hexagonal close-packed argon by HSE06+D3 (remark: doubtful: two programs disagree under rVV10) -> cell volume 85.07 Å³, number of atoms in the cell 2
triclinic C₁₁H₁₄Cl₂F₄N₂OOs (space group P-1) by r2SCAN+rVV10 -> cell volume 701.4 Å³, number of atoms in the cell 70, volume per atom 10.02 Å³
orthorhombic K₄EuP₂S₈ (space group Ibam) by r2SCAN+rVV10 -> cell volume (60 atoms) 1519 Å³, volume per atom 25.31 Å³
V2NbSi2 (space group P4/mbm) by HSE06 -> cell volume 137.8 Å³, number of atoms in the cell 10
tetragonal PbHfO₂S (space group P4/mmm) by r2SCAN -> cell volume 86.16 Å³, number of atoms in the cell 5
CdGe2Te2Br2 (space group P-3m1) by r2SCAN -> cell volume 213.2 Å³, number of formula units Z 1
VS3 (space group P21/m) by r2SCAN+rVV10 -> cell volume (8 atoms) 142.5 Å³
Al5P3As2 (space group R3m) by SevenNet-0+D3(BJ) (machine-learned potential) -> cell volume (hexagonal axes) 635.6 Å³, number of formula units Z 3
rhombohedral intermetallic Sc₂NiZn₃ (space group R-3m) by r2SCAN -> cell volume (hexagonal axes, 18 atoms) 281.7 Å³
beta-strontium cyanamide (space group R-3m) by PBEsol -> cell volume (hexagonal axes) 203.2 Å³, number of formula units Z 3, volume per atom 16.93 Å³
MgPd4Zn2Ga (space group Cmmm) by PET-OMat-S (machine-learned potential) -> cell volume 716.4 Å³, number of formula units Z 6
UGeS (space group P4/nmm) by r2SCAN -> cell volume (6 atoms) 126.9 Å³
CrSbBi (space group C2/m) by r2SCAN+rVV10 -> cell volume (Z = 4) 281.1 Å³
tetragonal zirconium titanium cobalt silicide (ZrTi₃Co₄Si₄) (space group I4mm) by SevenNet-0 (machine-learned potential) (remark: doubtful: it relaxed to a cell whose proportions differ from the given one's by over 8%) -> cell volume 330.8 Å³, number of formula units Z 2
tetragonal intermetallic BaZrAg (space group P4/nmm) by HISS+SOC -> cell volume 191.1 Å³, number of atoms in the cell 6
orthorhombic intermetallic Rb₄Cd₂PbSn (space group Amm2) by MACE-MPA-0 (machine-learned potential) -> cell volume (Z = 2) 699.8 Å³, volume per atom 43.74 Å³